Computed values

Within r²SCAN, tetragonal ErCu4Al8 (I4/mmm) is found to have a position of the reflectivity dip of 650 nm and a reflectance at the dip of 63 %.
tetragonal Sm2CdGe2 (P4/mbm) was studied in r²SCAN, where its bare Drude plasma energy equals 2.80 eV, its minimum unscreened plasma energy over polarizations equals 2.57 eV, its lowest plasmon excitation energy equals 14.43 eV, its solar absorptivity of the opaque material equals 51 %, its visible light transmission (VLT) through a 10 nm film equals 21 % and its hyperbolic window width equals 0.00 eV.
TmFe4B (P6/mmm) was studied in r²SCAN, where its real part ε1 of the complex permittivity for 633 nm light equals -3.3 and its imaginary dielectric function ε2(633 nm) equals 23.
orthorhombic BaPd (Cmcm) was studied in r²SCAN, where its Fermi-level DOS projected onto Ba 5d orbitals (per eV per Ba atom) equals 0.13 and its Fermi-level DOS projected onto Pd 4d orbitals (per eV per Pd atom) equals 0.050.
monoclinic Na2LiRuF6 (P2_1/c) was studied in r²SCAN, where its magnetization equals 0.10 T.
monoclinic CsCuHgCl4 (P2_1/m) was studied in r2SCAN+rVV10, where its energy above the hull (EAH) equals 32 meV/atom, its cohesive energy equals 2.80 eV per atom, its D_calc equals 4.83 g cm⁻³ and its E_form (SOC) equals -1.235 eV per atom.
Within r²SCAN, tetragonal Sr2AuGa4Al3 (P-4m2) is found to have a distance between the nearest gallium and aluminum atoms of 2.57 Å, a distance between the nearest gold and gallium atoms of 2.65 Å and a distance between the nearest strontium and gallium atoms of 3.35 Å.
Within r²SCAN, NbV5W6 (Immm) is found to have a bare plasma frequency ωpl of 6.78 eV, an RMS Fermi velocity of 5.55 ×10⁵ m/s, a product of resistivity and mean free path of 6.91 ×10⁻¹⁶ Ω m², a lowest plasma frequency ωp of 6.34 eV, a highest plasma frequency ωp in any direction of 7.51 eV and a resistivity–mean free path product along the best axis of 5.83 ×10⁻¹⁶ Ω m².
rhombohedral RuRhPd2 (R3m) was studied in r²SCAN, where its bare plasma frequency ωpl equals 6.19 eV, its RMS Fermi velocity equals 3.72 ×10⁵ m/s, its product of resistivity and mean free path equals 5.75 ×10⁻¹⁶ Ω m², its lowest plasma frequency ωp equals 5.59 eV, its highest plasma frequency ωp in any direction equals 6.48 eV and its resistivity–mean free path product along the best axis equals 5.35 ×10⁻¹⁶ Ω m².
monoclinic Ta5Nb5Mo2 (C2/m) was studied in Meep, on r2SCAN, where its dense-line contrast of the mask equals 90.8 % and its best focus (BF) difference between two pitches on the photomask equals 13.2 nm.
Ba4Mn3ZrO12 (R-3m) was studied in r2SCAN+U, where its C11 equals 241 GPa, its C12 equals 78.0 GPa, its C13 equals 71.6 GPa, its C33 equals 283 GPa, its C44 equals 45.1 GPa and its C14 equals -0.3 GPa.
Within r²SCAN, orthorhombic Ba4In6O13 (Iba2) (absolute temperature 300 K) is found to have a κph of 1.6 W m⁻¹ K⁻¹, a lattice thermal conductivity without isotope scattering of 1.6 W m⁻¹ K⁻¹, a lattice thermal conductivity at a grain size of 100 nm of 1.3 W m⁻¹ K⁻¹, a phonon thermal diffusivity of 0.72 mm²/s, a volumetric heat capacity at constant volume of 2.22 MJ/(m³ K) and a Cv-weighted anharmonic phonon linewidth as % of frequency of 4.2.